Calculated properties

| compound | space group | system | functional | remark | result | lab value |
|---|---|---|---|---|---|---|
| In4P6N12S | #8 | - | r²SCAN with spin–orbit coupling | The undoped crystal's own electrons and holes change the coefficient by 10 μV/K or more up to 10¹⁹ per cm³ at 900 K, and the second set's often at heavier doping and lower temperature too. Those values hang on the gap, and on giving electrons and holes the same relaxation time. r2SCAN usually makes a gap too narrow. HSE06 gives these bands a gap of 1.52 eV | 600 K thermoelectric power (TEP) without doping -103 μV K⁻¹; 900 K thermoelectric power (TEP) without doping -73 μV K⁻¹ | - |
| Na8As2Te | #71 | - | r2SCAN | - | r2SCAN band gap without spin-orbit coupling 0.90 eV | - |
| Ca2Pt4Zn3In | #115 | - | r2SCAN | - | Ca 3d partial density of states at the Fermi level per eV per Ca atom 0.25; Pt 5d partial density of states at the Fermi level per eV per Pt atom 0.17; Zn 3d partial density of states at the Fermi level per eV per Zn atom 0.009; In 5s partial density of states at the Fermi level per eV per In atom 0.091; In 5p partial density of states at the Fermi level per eV per In atom 0.53 | - |
| DyPt2Si | #62 | - | r2SCAN | - | root-mean-square Fermi velocity 0.37 ×10⁶ m/s; Allen–Dynes logarithmically averaged phonon energy 11 meV; Allen–Dynes root-mean-square phonon frequency ω2 18 meV; Eliashberg function moment 2∫ω α²F(ω) dω 150 meV²; λ-weighted median phonon energy 9.7 meV; phonon cutoff energy 45 meV | - |
| film of NiAl on InAlAs2(110) | - | - | r2SCAN | - | specific interfacial energy 1.28 J m⁻² | - |
| Gd8AgGa7O24 | P21/m | - | r2SCAN | the magnetic order is undecided | magnetic moment 0.00 μ_B/atom | - |
| film of trigonal AlAsO4(0001) on hexagonal MoSe2(0001) | - | - | r²SCAN+rVV10 with HSE06 band edges | - | valence band offset (AlAsO4 relative to MoSe2) -3.45 eV; conduction band offset (AlAsO4 relative to MoSe2) 1.38 eV | - |
| MnFePtGa | #216 | - | PBEsol+SOC | - | magnetic moment 1.03 μ_B/atom | - |
| InF2 | C2/m | - | r2SCAN | - | mean vibrational wavenumber of the In sublattice 138 cm-1; mean vibrational wavenumber of the F sublattice 270 cm-1 | - |
| Na2ZnSn2S6 | Fdd2 | - | rev-vdW-DF2 | - | calculated Eg 1.61 eV | band gap = 2.71 eV (orthorhombic) |
| Ba2CaB6O12 | R-3c | - | r2SCAN | without LO-TO splitting | ω_max(Γ) 1540 cm-1 | - |
| AgCd2GaSe4 | I-42m | holes | HSE06 with spin–orbit coupling | - | peak τ-scaled power factor σS²/τ at room temperature 7.6 ×10¹⁰ W/(m K² s); peak τ-scaled power factor σS²/τ at 600 K 24 ×10¹⁰ W/(m K² s); peak τ-scaled power factor σS²/τ at 900 K 39 ×10¹⁰ W/(m K² s) | - |